Simulation summary

At the r2SCAN+rVV10 level, the neptunium tin chloride NpSnCl₆ in #148 shows a NV (300 K) of 4.2e+19 per cm³, an energy separation to the next valence band of the same spin of 0.40 eV and an energy separation between the spin-up and spin-down valence-band maxima of 0.29 eV.